According to r2SCAN+U, InWO2 in C2/m has an energy above the ground-state hull of 268 meV/atom, a DOS at E$_F$ of 0.18 per eV per atom, an unenhanced Sommerfeld coefficient γ of 1.68 mJ/(mol K²), a density ρ of 9.28 g/cc and a D(E$_F$) with spin-orbit interaction of 0.17 per eV per atom.
According to PBEsol+DMFT, RhIrAl$_2$ in Fm$\bar{3}$m, No. 225 has a linear specific heat coefficient γ of 3.500 mJ/(mol K²).
According to r2SCAN, cubic mercury(II) fluoride (HgF2) has a vib. entropy (50 K) of 13.8 J/(mol K), a vib. entropy (100 K) of 36.9 J/(mol K), a vib. entropy (200 K) of 74.4 J/(mol K), a vib. entropy (298 K) of 101.1 J/(mol K), a vib. entropy (600 K) of 150.9 J/(mol K) and a vib. entropy (1000 K) of 188.7 J/(mol K).
At the r2SCAN level, Ti$_4$Sn$_2$CP in P$\bar{3}$m1, No. 164 shows an energy above the ground-state hull of 69 meV/atom, an E$_{coh}$ per atom of 5.31 eV/atom, a DOS at E$_F$ of 0.53 per eV per atom, an unenhanced Sommerfeld coefficient γ of 10.00 mJ/(mol K²), a density ρ of 5.99 g/cc and a ΔH$_f$ (incl. SOC) of -0.779 eV/atom.